Simulation summary

Within Boltzmann equation in r²SCAN+U, monoclinic lithium nickel oxide (LiNiO2) (space group C2/m, #12) (temperature: 300) (remark: without scattering by spins) is found to have a mean lattice thermal conductivity in r2SCAN+U at 300 K of 15.6 W/(m K), a lattice thermal conductivity in its worst direction at 300 K by the Boltzmann equation in r2SCAN+U of 5.68 W/(m K) and a ratio of the best direction's lattice thermal conductivity to the worst's at 300 K by the Boltzmann equation in r2SCAN+U of 4.92.

Within Boltzmann equation in r²SCAN+U, monoclinic O4Ti2V (space group C2/m, #12) (temperature: 300) (remark: without scattering by spins) is found to have a mean lattice thermal conductivity in r2SCAN+U at 300 K of 18.72 W/(m K), a lattice thermal conductivity in its worst direction at 300 K by the Boltzmann equation in r2SCAN+U of 13.92 W/(m K) and a ratio of the best direction's lattice thermal conductivity to the worst's at 300 K by the Boltzmann equation in r2SCAN+U of 1.58.

NaCuO (space group I4/mmm) (temperature: 300) was studied in Boltzmann equation in r²SCAN+U, where its mean lattice thermal conductivity in r2SCAN+U at 300 K equals 5.31 W/(m K), its lattice thermal conductivity in its worst direction at 300 K by the Boltzmann equation in r2SCAN+U equals 5.27 W/(m K), its ratio of the best direction's lattice thermal conductivity to the worst's at 300 K by the Boltzmann equation in r2SCAN+U equals 1.02, its mean width of the phonons, as a share of their frequency, at 300 K by the Boltzmann equation in r2SCAN+U equals 1.66 % and its share of the lattice thermal conductivity that is tunnelling between modes at 300 K by the Boltzmann equation in r2SCAN+U equals 4.47 %.